Simulation summary

* In$_{3}$GaNAs$_{3}$ in R3m: HSE06 volume of the conventional unit cell (hexagonal axes, 24 atoms) 578.4 Å³